First-principles data

| formula | symmetry | theory | remark | result |
|---|---|---|---|---|
| trigonal Ca3In2Ga4 | P3m1 | r²SCAN | metallic, and in good metals electrons carry most of the heat | ratio of bulk to shear moduli (K/G) 1.27; longitudinal acoustic velocity 4.55 km/s; shear-wave speed c_s 2.82 km/s; average sound speed v_avg 3.11 km/s; Debye characteristic temperature 326 K; minimum lattice thermal conductivity 0.70 W/(m·K) |
| tetragonal Ti4O5(100)/cubic lead selenide (100) | - | r2SCAN+rVV10 | - | smallest cross-interface atomic separation 2.49 Å |
| triclinic Li3VO4·8H2O | P1 | r2SCAN+rVV10 | - | elastic shear modulus 14.0 GPa; Young's modulus of elasticity 37.8 GPa; Poisson ratio 0.35; volumetric mass density 1.70 g/cm^3; K 42.7 GPa; universal anisotropy index (5G_V/G_R + K_V/K_R − 6) 0.25 |
| triclinic AgH2As3O9 | P-1 | r²SCAN | - | effective mass of holes at an angle of 10° to [11−1] 7.9 mₑ; effective mass of holes at an angle of 27° to [011] 15 mₑ; effective mass of holes at an angle of 19° to [101] 41 mₑ |